Calculated properties

r2SCAN+rVV10 predicts that a film of MgF₂ (110) on HfSiO₄ (100) has a work of separation W_sep of 0.749 J/m2, a shortest nearest-neighbour distance across the interface of 2.12 Å and an interfacial dipole shift of 0.771 eV.
DFT (PBEsol) predicts that Co₄Ni₈Cu (C2/m, monoclinic) has a theoretical bandgap energy of 0.00 eV.